compound & symmetry & case & functional & result \\
\hline
B19 MoRh & - & neutral molybdenum vacancy, Mo-rich regime & r²SCAN & formation energy before geometry optimization 2.88 eV; total moment difference (final − initial) 0.0 μB \\
BaYCuS$_{3}$ & #63 & neutral barium vacancy, Ba-rich regime & r²SCAN & formation energy before geometry optimization 6.53 eV; total moment difference (final − initial) 0.0 μB \\
Ti$_{6}$CN$_{2}$ & #136 & neutral carbon vacancy, C-rich regime & r²SCAN & formation energy before geometry optimization 2.65 eV; total moment difference (final − initial) 0.0 μB \\
H-type lanthanum disilicate & - & neutral oxygen vacancy, Wyckoff 2i, x = 0.3, y = 0.9, z = 0.98, oxygen-rich growth & r²SCAN & formation energy before geometry optimization 6.62 eV; total moment difference (final − initial) 0.0 μB \\
Y3WB7 & Cmcm & neutral Y vacancy, site 4c at 0 0.24 0.25, Y-rich & r²SCAN & formation energy before geometry optimization 5.08 eV \\